Calculated properties

Mg<sub>3</sub>CoBr<sub>8</sub> (R-3m, rhombohedral) by r2SCAN+U+rVV10 → Co–Br nearest-neighbor distance 2.62 Å, Mg–Br nearest-neighbor distance 2.66 Å
ZrZn2Ga3 (Cmmm) by DFT-r2SCAN → nearest-neighbour Zn–Zn distance 2.70 Å, Zn–Ga nearest-neighbor distance 2.72 Å, Zr–Ga nearest-neighbor distance 2.82 Å
Sc<sub>4</sub>NiRh<sub>2</sub>Au (R-3m, rhombohedral) by DFT-r2SCAN → Sc–Ni nearest-neighbor distance 2.71 Å, Sc–Rh nearest-neighbor distance 2.71 Å, Sc–Au nearest-neighbor distance 2.84 Å
K3Sc3USe8 (R-3m) by r2SCAN+rVV10 → Sc–Se nearest-neighbor distance 2.72 Å, U–Se nearest-neighbor distance 2.83 Å, K–Se nearest-neighbor distance 3.26 Å
LuScIn (P6<sub>3</sub>/mmc, hexagonal) by DFT-r2SCAN → Sc–In nearest-neighbor distance 2.95 Å, nearest-neighbour Lu–Lu distance 3.25 Å
MgCoSi2O6 (C2/c) by r2SCAN+U → Si–O nearest-neighbor distance 1.59 Å, Mg–O nearest-neighbor distance 2.03 Å, Co–O nearest-neighbor distance 2.04 Å
LaY<sub>4</sub>Mg<sub>5</sub> (P4/mmm, tetragonal) by DFT-r2SCAN → Y–Mg nearest-neighbor distance 3.29 Å, La–Mg nearest-neighbor distance 3.45 Å
C<sub>13</sub>H<sub>8</sub>AgF<sub>3</sub>N<sub>2</sub>O<sub>3</sub>S<sub>2</sub> (P-1, triclinic) by r2SCAN+rVV10 → C–H nearest-neighbor distance 1.08 Å, C–N nearest-neighbor distance 1.31 Å, C–F nearest-neighbor distance 1.34 Å, nearest-neighbour C–C distance 1.38 Å, O–S nearest-neighbor distance 1.45 Å, C–S nearest-neighbor distance 1.73 Å